First-principles data

* Hf$_{3}$O$_{2}$Zr in C2/m: SevenNet-0 (machine-learned potential) cell volume 379.8 Å³, number of formula units Z 4
* Co$_{4}$MnS$_{8}$Zn in F$\bar{4}$3m: PET-OMat-S (machine-learned potential) cell volume 894.8 Å³, number of formula units Z 4